DFT results

According to r2SCAN+rVV10, C22H12Br2N2O2 [Pc] has a Bader partial charge averaged over C sites of 0.03 e, a Bader partial charge averaged over H sites of 0.06 e, a Bader partial charge averaged over O sites of -0.40 e, a Bader partial charge averaged over N sites of -0.26 e and a Bader partial charge averaged over Br sites of -0.01 e.